Simulation summary

- K$_{2}$CrOF$_{5}$ (Cmcm): r²SCAN+U electron mass (along a) 48 m_e